| Formula | Symmetry | System | Theory | Remark | Maximum zone-center phonon frequency (no LO-TO splitting) [cm-1] |
|---|---|---|---|---|---|
| Sc4AuAg2In | R-3m | - | HSE06 | without LO-TO splitting | 215 |
| MgCd2Zn2Te5 | I-4m2 | - | r2SCAN | without LO-TO splitting | 283 |
| Cu2GeMnS2Te2 | C2 | - | r2SCAN | without LO-TO splitting | 326 |
| TiAl3-type InPd3 | I4/mmm | at 7.5 GPa | r2SCAN | without LO-TO splitting | 221 |
| CoGeIrMn | F-43m | at 12 GPa | r2SCAN | without LO-TO splitting | 281 |
| In2LaPd | Cmcm | - | r2SCAN | without LO-TO splitting | 153 |
| CdHgMg4S6 | P3m1 | - | PET-OMat-S (machine-learned potential) | without LO-TO splitting | 375 |
| In2GaP2As | Immm | - | PBEsol | without LO-TO splitting | 252 |
| Ag2CdGeS3Se | Cm | - | LDA | without LO-TO splitting | 365 |
| CsRbH4P2 | Pm | - | r2SCAN | without LO-TO splitting | 2334 |
| Heusler AlCu2Zr | Fm-3m | - | r2SCAN | without LO-TO splitting | 267 |
| corundum-type chromic oxide | - | - | r²SCAN+U | without LO-TO splitting | 678 |
| GePb2Te3 | P-3m1 | - | optB88-vdW | without LO-TO splitting | 132 |
| F6YZr | Fm-3m | in the unit cell of ScZrF6 | SevenNet-0 (machine-learned potential) | without LO-TO splitting | 570 |
| Ir3Li3Si2SnTi3 | Imm2 | +2.25% biaxial (100) strain at constant perpendicular cell length | PET-OMAD-S (machine-learned potential) | without LO-TO splitting | 459 |
| CaMn2P2 | P-3m1 | +1.5% uniaxial strain along [0001], other dimensions held | PBEsol | without LO-TO splitting | 401 |
| Ru2Si | Pnma | - | r2SCAN | without LO-TO splitting | 390 |
| C12H12S4 | P21/c | at 4 GPa | SevenNet-0+D3(BJ) (machine-learned potential) | without LO-TO splitting | 3016 |
| Bi2Se2S | R-3m | - | r²SCAN+rVV10 | without LO-TO splitting | 224 |
| AsSbSe3 | P21/m | - | r²SCAN+rVV10 | has imaginary modes; without LO-TO splitting | 249 |
| Bi2FLuO4 | C2/m | - | PBEsol | without LO-TO splitting | 526 |
| CuSe3ThTl | Cmcm | - | r²SCAN+rVV10 | without LO-TO splitting | 210 |
| La3OZr | Pm-3m | - | SevenNet-l3i5 (machine-learned potential) | without LO-TO splitting | 230 |
| AsCaPd2Si | I4mm | - | PET-OMat-S (machine-learned potential) | without LO-TO splitting | 347 |